Calculated properties

| Compound | Symmetry | Case | Functional | Result |
|---|---|---|---|---|
| BaCaAu2In2 | P-3m1 | (10-10) surface, terminated by half a layer of BaCa over AuIn | DFT-r2SCAN | surface formation energy 0.9 J/m2 |
| Na2HgO2 | I4/mmm | (110) surface | the study of adsorption in HSE06 (starting from r2SCAN's structures) | HSE06-calculated hydrogen adsorption energy ΔE_H -0.02 eV |